GGA-PBEsol gives CuAgAu2In2Al2Te8 [C2] a unit-cell volume of 971.6 Å³, a number of atoms in the cell of 32 and a volume per atom of 30.36 Å³. GGA-PBEsol predicts that RbNaCdO2 (rubidium sodium cadmium oxide) [C2/c, No. 15] has a unit-cell volume of 358.9 Å³, a number of formula units Z of 4 and a volume per atom of 17.95 Å³. r²SCAN gives Ba5Ta6O18 (barium tantalum oxide) [P4/mmm, No. 123] a unit-cell volume (29 atoms) of 401.6 Å³ and a volume per atom of 13.85 Å³. MACE-MPA-0 (machine-learned potential) predicts that NiAl6 intermetallic [R-3m, No. 166] has a unit-cell volume (hexagonal axes) of 322.5 Å³ and a number of atoms in the cell of 21. r²SCAN predicts that Pt2GeO6 [Pnnm, No. 58] has a unit-cell volume (Z = 2) of 190.3 Å³ and a volume per atom of 10.57 Å³. LDA predicts that CaInI3 (calcium indium iodide) [Cmcm, No. 63] has a unit-cell volume (20 atoms) of 725.0 Å³ and a volume per atom of 36.25 Å³. PET-OMAD-S (machine-learned potential) gives LiAgCu4Ga2S8 [Amm2] a unit-cell volume (Z = 2) of 590.5 Å³ and a volume per atom of 18.45 Å³. LDA gives tantalum(III) nitride [P-62m, No. 189] a unit-cell volume (6 atoms) of 66.49 Å³ and a volume per atom of 11.08 Å³. EAM (force field) predicts that W3Mo [P4/mmm] has a unit-cell volume (4 atoms) of 63.54 Å³. vdW-DF3-opt2 gives cubic Hf3N4 [I-43d] a unit-cell volume of 297.9 Å³, a number of formula units Z of 4 and a volume per atom of 10.64 Å³. PBE+D3(BJ) predicts that boron monophosphide [P6_3/mmc, No. 194] has a unit-cell volume of 61.34 Å³ and a number of formula units Z of 2. SG4 predicts that Mo2SbP [Pmn2_1, No. 31] has a unit-cell volume of 132.1 Å³, a number of formula units Z of 2 and a volume per atom of 16.51 Å³. GGA-PBE gives MnTa3O6 (manganese tantalum oxide) [P6_3/mcm, No. 193] a unit-cell volume (20 atoms) of 250.8 Å³. r²SCAN predicts that Ta3Mo2Ni4 [I4/mmm] has a unit-cell volume (18 atoms) of 253.6 Å³. r²SCAN+rVV10 gives HgCd3Se8 (mercury cadmium selenide) [R-3, No. 148] a unit-cell volume (hexagonal axes, 36 atoms) of 886.0 Å³. GGA-PBEsol gives Mg5Zr3 intermetallic [I4/mmm, No. 139] a unit-cell volume (Z = 2) of 344.5 Å³.